Simulation summary

RbSiH in P2$_{1}$/m | r²SCAN+rVV10 | computed direct gap E$_{g}$^dir: 1.13 eV
Sc$_{2}$AlN$_{3}$ in Pmn2$_{1}$ | r2SCAN | computed direct gap E$_{g}$^dir: 0.70 eV
MnSbS$_{2}$Cl in Pnma | HSE06 | computed direct gap E$_{g}$^dir: 2.67 eV | computed band gap including spin-orbit coupling: 2.45 eV
CoTaO4 in C2/m, monoclinic | HSE06 | computed direct gap E$_{g}$^dir: 3.41 eV | computed band gap including spin-orbit coupling: 3.40 eV
ScNbNi$_{2}$Sn$_{2}$ in R3m | HSE06 | computed direct gap E$_{g}$^dir: 1.36 eV | computed band gap including spin-orbit coupling: 0.59 eV
Ca$_{13}$Y$_{6}$F$_{43}$ in R3 | HSE06 | computed direct gap E$_{g}$^dir: 2.42 eV
AgZnF$_{3}$ in P4/mbm | HSE06 | computed direct gap E$_{g}$^dir: 3.37 eV | computed band gap including spin-orbit coupling: 3.30 eV
AgScTe2 in P2/m | r²SCAN+rVV10 | computed direct gap E$_{g}$^dir: 0.93 eV | computed band gap including spin-orbit coupling: 0.29 eV
C$_{9}$H$_{8}$N$_{2}$S$_{5}$ in P$\bar{1}$ | HSE06 | computed direct gap E$_{g}$^dir: 2.87 eV | computed band gap including spin-orbit coupling: 2.82 eV
Cu$_{3}$(PO$_{4}$)$_{2}$·H$_{2}$O in C2/c | r²SCAN+U | computed direct gap E$_{g}$^dir: 2.09 eV
CsTeSe$_{3}$ in P2$_{1}$/c | HSE06 | computed direct gap E$_{g}$^dir: 1.62 eV
Ga$_{2}$AlAsTe$_{3}$ in Cm | HSE06 | computed direct gap E$_{g}$^dir: 0.84 eV | computed band gap including spin-orbit coupling: 0.74 eV | computed minimum direct band gap with spin-orbit coupling: 0.74 eV
Cs2PdCl4 in P4/mmm | r²SCAN+rVV10 | computed direct gap E$_{g}$^dir: 1.97 eV
Zn$_{4}$MnTe$_{5}$ in Cm | HSE06 | computed direct gap E$_{g}$^dir: 2.49 eV | computed band gap including spin-orbit coupling: 2.28 eV
Sc$_{3}$O$_{5}$ in P1 | r2SCAN | computed direct gap E$_{g}$^dir: 0.98 eV
Rb$_{2}$LiTlF$_{6}$ in Fm$\bar{3}$m | HSE06 | computed direct gap E$_{g}$^dir: 5.50 eV | computed band gap including spin-orbit coupling: 5.48 eV